Simulation summary

r2SCAN predicts that Ge12 Ni19 [C2] has a ρλ product along the least favorable axis of 21.5 ×10⁻¹⁶ Ω m². HSE06 gives Bi1 La1 Na2 S4 [P2/m] a theoretical smallest valence-to-conduction band gap at the same k-point of 2.879 eV. PBEsol+SOC gives Al3 Mn1 Rh2 [P4/mmm] (under biaxial strain of +1.5% in the (001) plane) a total magnetic moment per atom of 0.34 μB per atom. r2SCAN predicts that Ba1 Cu1 O2 [Cmcm] has a shear modulus G of 37 GPa and a modulus of elasticity of 96 GPa. HSE06 predicts that the (211) surface of BiCu2O4 [I41/a] (ending in O over BiO, from the bulk band edges) has a surface electron affinity of 5.06 eV. r2SCAN gives Ni1 Sn3 Zr5 [P6₃/mcm] a Re(ε) at 633 nm of 6.7 and an absorptive part ε_2 of the complex permittivity for 633 nm light of 17. PBEsol gives ZrTaSi [P4/nmm] a mean atomic volume of 17.8 A^3/atom. r2SCAN+rVV10 predicts that Y2NBr2Cl [C2/m] has a n(Cl 3p) per atom summed over filled states of 5.4 and a DOS-weighted average of E − E_VBM over occupied Cl 3p states of -3.74 eV. MACE-MPA-0 (machine-learned potential) predicts that As4 Ge2 Hg1 Mg1 [I4̄] has a Hill shear modulus of 17.42 GPa, a Hill-averaged Young's modulus of 47.03 GPa, an elastic modulus C11 of 73.54 GPa, an elastic modulus C12 of 48.38 GPa, an elastic modulus C13 of 43.62 GPa and an elastic modulus C33 of 58.52 GPa. r2SCAN gives amorphous Sn0.9Hf0.1O1.22N0.52 on GaN (remark: a learned potential made the glass) a mass density of the insulator of 6.397 g/cc. r2SCAN gives Au5 Bi2 [C2/m] an Au-5d N(E_F) per eV per Au atom of 0.081, a Bi-6s N(E_F) per eV per Bi atom of 0.020 and a Bi-6p N(E_F) per eV per Bi atom of 0.56. r2SCAN predicts that double perovskite Sr₂AlNbO₆ (remark: without LO-TO splitting) has a maximum zone-center phonon frequency (no LO-TO splitting) of 849 cm^-1. PBEsol gives Mn2Rh2Co2AlGa [P-4m2] (1 + 1 superlattice) a Hill shear modulus of 98.50 GPa, a Hill-averaged Young's modulus of 256.0 GPa, a Poisson's ratio (Hill) of 0.299, a polycrystalline P-wave velocity of 6.199 km s⁻¹, a v_t (polycrystal) of 3.317 km s⁻¹ and a Debye characteristic temperature from elastic data of 477.9 K. r2SCAN gives Ir1 Mn1 Mo1 Si1 [F4̄3m] a total magnetic moment per atom of 0.52 μB per atom. r2SCAN gives HgPbF6 [R-3] (remark: without LO-TO splitting) a maximum zone-center phonon frequency (no LO-TO splitting) of 518 cm^-1. r2SCAN+U gives LiCuO2 [Fd-3m] a shear modulus G of 84 GPa and a modulus of elasticity of 209 GPa.